Calculated properties

LaRhSc2 (space group P4/mmm, tetragonal)
functional: r2SCAN
number of electrons in occupied 4d states per Rh atom: 8.4
EF-referenced center of mass of the occupied Rh 4d partial DOS: -3.00 eV

FeCo2B (space group Pnma)
functional: r2SCAN
number of electrons in occupied 3d states per Fe atom: 6.6
EF-referenced center of mass of the occupied Fe 3d partial DOS: -3.50 eV
number of electrons in occupied 3d states per Co atom: 7.8
EF-referenced center of mass of the occupied Co 3d partial DOS: -2.91 eV
number of electrons in occupied 2p states per B atom: 2.9
EF-referenced center of mass of the occupied B 2p partial DOS: -4.96 eV

GeSb2Sc6Se3 (space group C2/m, monoclinic)
functional: r2SCAN
number of electrons in occupied 3d states per Sc atom: 1.8
EF-referenced center of mass of the occupied Sc 3d partial DOS: -2.88 eV
number of electrons in occupied 4s states per Ge atom: 1.4
EF-referenced center of mass of the occupied Ge 4s partial DOS: -8.68 eV
number of electrons in occupied 4p states per Ge atom: 3.4
EF-referenced center of mass of the occupied Ge 4p partial DOS: -2.20 eV

InMgSnY (space group Pmmm, orthorhombic)
functional: r2SCAN
number of electrons in occupied 4d states per Y atom: 2.5
EF-referenced center of mass of the occupied Y 4d partial DOS: -2.23 eV
number of electrons in occupied 5s states per In atom: 1.3
EF-referenced center of mass of the occupied In 5s partial DOS: -5.67 eV
number of electrons in occupied 5p states per In atom: 2.4
EF-referenced center of mass of the occupied In 5p partial DOS: -2.81 eV